NiCrTe4 (space group C2/m, #12) | r2SCAN+rVV10 | volume 24.8 Å³/atom